- α-molybdenum monoboride: DFT (r2SCAN) volume of the conventional unit cell 165.3 Å³, number of atoms in the cell 16, volume per atom 10.33 Å³